Calculated properties

Task: estimate the r2SCAN result for CaAl2Sn2 [P-3m1].
Answer: Al quadrupolar coupling constant C_Q (absolute value) 0.862 MHz, maximum aluminum nuclear quadrupole resonance (NQR) frequency 0.259 MHz, electric field gradient (EFG) V_zz at tin nuclei -0.53 ×10²¹ V/m² and η of the EFG at Sn 0.00

Task: estimate the r2SCAN result for rhombohedral Co₇Mn₂Sc₃ [R3̄m, rhombohedral] (remark: metallic, and in good metals electrons carry most of the heat).
Answer: B/G 3.42, longitudinal sound velocity 5.36 km/s, shear-wave speed c_s 2.46 km/s, v_m 2.77 km/s, Debye characteristic temperature 344 K and minimum lattice thermal conductivity 0.99 W/m·K